{"compound": "HoPd6Ge3", "space_group": "P-6m2", "method": "a learned potential, quasi-harmonic to first order, on a structure that the potential relaxed and DFT didn't", "mean linear thermal expansivity at 300 K calculated with a machine-learned force field (MLFF) [ppm/K]": 11.3, "mean linear thermal expansion coefficient from 300 to 1000 K predicted by a machine-learning potential [ppm/K]": 11.7, "MLIP-predicted mode-averaged Gruneisen parameter at T = 300 K": 2.02, "thermal pressure coefficient αK_T at 300 K (MLIP) [MPa/K]": 4.87, "linear thermal expansion coefficient along the a axis at 300 K from a machine-learning potential [ppm/K]": 10.5, "linear thermal expansion coefficient along the b axis at 300 K from a machine-learned potential [ppm/K]": 10.5}
{"compound": "LaAcBr6", "space_group": "P-6", "method": "PBEsol, harmonic", "lowest non-acoustic phonon frequency at Γ using the PBEsol functional (negative values denote imaginary modes) [cm⁻¹]": 65, "highest Γ-point phonon frequency without LO-TO splitting (PBEsol) [cm⁻¹]": 153, "min ωph(q) over cell-doubling q (PBEsol, < 0 if imaginary) [cm⁻¹]": 24, "most negative imaginary-mode wavenumber calculated with the PBEsol functional (0 if none) [cm⁻¹]": 0, "highest phonon frequency calculated with PBEsol [cm⁻¹]": 174, "mean vibrational frequency calculated with the PBEsol functional [cm⁻¹]": 102}
{"compound": "Cd2SI2", "space_group": "P3m1", "method": "r2SCAN+D3", "energy of exfoliation [meV/Å^2]": 21.7}
{"compound": "Ti2HfCN2", "space_group": "I4/mmm", "method": "GGA-PBE", "electronic density of states near the Fermi level (within about 0.2 eV) [states/eV per atom]": 0.366}
{"compound": "BaBiPo8", "space_group": "I4mm", "method": "r2SCAN+rVV10", "atomic volume [A^3/atom]": 38.5}
{"compound": "Hf3TcCl2", "space_group": "P4mm", "method": "rev-vdW-DF2", "atomic volume [A^3/atom]": 19.9}
{"compound": "NaLi2AgSe2", "space_group": "Ibam", "method": "r²SCAN", "theoretical density [g/cm³]": 3.88, "energy relative to competing phases [meV per atom]": 27, "cohesive energy [eV atom⁻¹]": 3.09}
{"compound": "BaCuP", "space_group": "P6_3/mmc", "method": "r2SCAN+rVV10", "enthalpy of formation [eV atom⁻¹]": -0.90}
{"compound": "ZrIn3N4", "space_group": "Pm-3m", "method": "GGA-PBE", "atomic volume [A^3/atom]": 13.2}
{"compound": "Pb2ReO4F3", "space_group": "Cc", "method": "r2SCAN+rVV10", "total magnetic moment per atom [μB per atom]": 0.00}
{"compound": "ordered Cs0.5Li0.5NbO3", "space_group": "P-3", "method": "HSE", "computed band gap [eV]": 5.44}
{"compound": "KBaScH6", "space_group": "P-6", "method": "r2SCAN+rVV10", "theoretical density [g/cm³]": 3.14, "cohesive energy [eV atom⁻¹]": 2.90}